| crystal | symmetry | method | volume of the conventional unit cell (24 atoms) [Å³] |
|---|---|---|---|
| AlGa2In3P6 | Cm | PBEsol | 545.8 |